compound	space group	method	result
SiGe7	Cm	DFT (r2SCAN)	cell volume V 358.5 Å³; number of formula units Z 2
CdZn5O6	Pmm2	PET-OMAD-S (machine-learned potential)	unit cell volume 148.9 Å³; number of atoms in the cell 12